Pt₃Te₂₂ (Cm, no. 8), wavelength: 633, thickness: 10; r2SCAN; yellowness b*: 2; chroma C*: 2; share of sunlight that a flat surface absorbs: 20 %; transmittance of daylight through a film 10 nm thick: 28 %; width of the hyperbolic range of photon energy: 0.00 eV; contrast of the reflectance between polarisations at 633 nm: 20 points
Ac₃Os (R-3c, no. 167), wavelength: 633, thickness: 10; r2SCAN; yellowness b*: -1; chroma C*: 2; share of sunlight that a flat surface absorbs: 43 %; transmittance of daylight through a film 10 nm thick: 23 %; width of the hyperbolic range of photon energy: 0.00 eV; contrast of the reflectance between polarisations at 633 nm: 5 points
ZrTiC (Imma, no. 74), wavelength: 633, thickness: 10; PBEsol; yellowness b*: 9; chroma C*: 11; share of sunlight that a flat surface absorbs: 47 %; transmittance of daylight through a film 10 nm thick: 39 %; width of the hyperbolic range of photon energy: 0.00 eV; contrast of the reflectance between polarisations at 633 nm: 6 points